First-principles data

Compound; Space group; Case; Method; Remark; Result; experiment
Ba₂BiInSe₅; Cmc2₁, #36; -; vdW-DF3-opt2; -; formation energy from the elements -1.26 eV per atom; -
NaO₂Ti; C2/m, #12; -; HSE; -; largest unsigned sphere-projected magnetic moment among titanium sites 0.69 μB; -
HgZnTe2; P-4m2; Hg vacancy, in the growth that favours it most; r2SCAN+rVV10 with HSE06 band edges; further charges may be stable; "formation energy E_f of the defect with charge +3 for a Fermi level at the top of the valence band 2.30 eV; formation energy E_f of the defect with charge +2 for a Fermi level at the top of the valence band 1.76 eV; formation energy E_f of the defect with charge 0 for a Fermi level at the top of the valence band 1.35 eV; formation energy E_f of the defect with charge -2 for a Fermi level at the top of the valence band 1.64 eV"; -
Au₂BaSSe₃Sn; P1, #1; holes; HSE06+SOC; -; "Seebeck coefficient (1e+18 cm⁻³ doping, 900 K) 560 uV/K; Seebeck coefficient (1e+19 cm⁻³ doping, 900 K) 363 uV/K; Seebeck coefficient (1e+20 cm⁻³ doping, 900 K) 176 uV/K"; -
Fe4Pt; I4/m; spins parallel; MGGAC; -; maximum local spin moment 2.899 μB; -
NaO₅PZr; C2/c, #15; biaxially strained by +3.6% in the (001) plane; GGA-PBEsol; doubtful; orientationally averaged effective hole mass (harmonic average) 0.863 m0; -
CoGe; P6/mmm, #191; -; GGA-PBEsol; without LO-TO splitting; highest phonon wavenumber at q = 0 (without LO–TO splitting) 373 cm⁻¹; -
As₂W; P-6m2, #187; -; HSE; -; lowest zone-center optical phonon frequency (negative if imaginary) 190.9 cm⁻¹; -
AlCa₂O₆Pt; P2₁/c, #14; -; r²SCAN; -; "n(Pt 5d) per atom summed over filled states 7.4; Pt 5d-band center vs. EF (occupied states) -4.49 eV; n(Al 3p) per atom summed over filled states 0.6; Al 3p-band center vs. EF (occupied states) -4.78 eV; n(O 2p) per atom summed over filled states 5.1; O 2p-band center vs. EF (occupied states) -2.92 eV"; -
Al₂AsIn₃N₄; R3m, #160; biaxially strained by -2% in the (10-10) plane; PET-OMat-S (machine-learned potential); without LO-TO splitting; highest phonon wavenumber at q = 0 (without LO–TO splitting) 744 cm⁻¹; -
GaInO₄Zn; P2/m, #10; Si substituting for Ga adjacent to Li substituting for Zn, modeled as an ordered alloy; HSE; -; "total magnetic moment in charge state +1 1 μB; total magnetic moment in charge state 0 0 μB"; -
N₆NbSc₃Ti₂; C2/m, #12; -; r²SCAN; -; formation energy from the elements -1.96 eV per atom; -
AlHf₃; Pm-3n, #223; -; HISS; -; "longitudinal wave velocity of the polycrystalline aggregate 4.151 km s⁻¹; S-wave velocity of the polycrystalline material 2.370 km s⁻¹; Debye temperature from elastic constants 284.7 K"; -
NiTa2O6; P42/mnm; (001) surface, 13.5 Å film; PET-OMat-S (machine-learned potential); -; surface formation energy 2.13 J/m²; -
Cu₃Ni₂Pd₄; C2/m, #12; -; r²SCAN; -; magnetic moment 0.25 Bohr magnetons per atom; -
Au₃NbTe₄; P-43m, #215; -; r2SCAN+rVV10; -; "frequency of the highest phonon mode 232 cm⁻¹; highest zone-center longitudinal optical phonon frequency 226 cm⁻¹; mean vibrational frequency 113 cm⁻¹; Debye temperature ΘD based on the mean phonon frequency ⟨ω⟩ 217 K; widest gap in the phonon density of states 56 cm⁻¹; zero-point energy 21.1 meV/atom"; -
Co₂Ir₃Pt₂; Cmmm, #65; -; r²SCAN; -; "average Bader volume of Co 9.7 Å^3; average Bader volume of Ir 14.7 Å^3; average Bader volume of Pt 16.8 Å^3"; -
BiGaO2S; P4mm; -; GGA-PBEsol; -; V/N 16.0 A^3/atom; -
CuGa₂RhS₅; Cm, #8; -; r2SCAN+rVV10; -; "mass density 4.54 g/cm³; formation energy with respect to competing phases -3 meV/atom; cohesive energy 4.22 eV per atom"; -
PdRh; P3m1, #156; -; r²SCAN; -; DOS at EF 1.57 per eV per atom; -
EuLiPSe₄; Ama2, #40; -; HSEsol; in its own antiferromagnetic order; magnetic moment 0.00 Bohr magnetons per atom; -
amorphous Ta64Ge36 oxide; -; -; r2SCAN+rVV10; a learned potential made the glass; "ρ 6.280 g/cm³; elastic modulus (E) 80.990 GPa; average cation coordination number 5.120; average bond length 1.893 Å; E_form -2.597 eV per atom"; -
Cu₂InLu; Fm-3m, #225; lattice fixed to that of LuAu₂In; LDA; -; "DOS within ~0.2 eV of EF 0.394 states/eV per atom; mean Fermi speed 7.128 10⁵ m/s"; -
La4Te3SeS2; Pm; -; r2SCAN+D3(BJ); -; formation energy from the elements -1.98 eV per atom; -
AsHg₃I₃; Pm, #6; -; r2SCAN+rVV10; -; formation energy from the elements -0.23 eV per atom; -
O₆PaV₃; R3, #146; -; r²SCAN; -; "maximum local magnetic moment 1.90 μB; spontaneous magnetization 0.20 T; min(E_non-FM) − EFM -75 meV per magnetic atom"; -
B₂La₃N₅; P2₁/c, #14; -; r²SCAN; -; C46 0.1 GPa; -
Ni₂Pt₇; P-31m, #162; -; SevenNet-0 (machine-learned potential); -; lowest zone-center optical phonon frequency (negative if imaginary) 45.07 cm⁻¹; -
Au (111) deposited on ZrO₂ (111) (baddeleyite structure); -; -; r2SCAN+rVV10 with HSE06 band edges; -; Schottky barrier Φn 1.98 eV; Au on ZrO2: Schottky barrier for electrons 3.5 eV (ALD film on (100) Si, internal photoemission)
Ca₃O₆Ta; C2/m, #12; biaxially strained by +3% in the (100) plane; AM05; -; V/N 14.0 A^3/atom; -
(110)-oriented orthorhombic O₄SnW surface; -; terminated by O over O, O, W and O; r²SCAN; -; surface formation energy 0.49 J/m²; -
Gd2NCl3; Pbcn; -; r²SCAN; -; "rms displacement u_rms of Gd along [100] at T = 298 K 0.082 Å; root-mean-square displacement of gadolinium atoms along b at 298 K 0.085 Å; square root of the c-axis mean-square displacement (MSD) of Gd at 298 K 0.087 Å; rms displacement u_rms of N along [100] at T = 298 K 0.085 Å; root-mean-square displacement of nitrogen atoms along b at 298 K 0.091 Å; square root of the c-axis mean-square displacement (MSD) of N at 298 K 0.083 Å"; -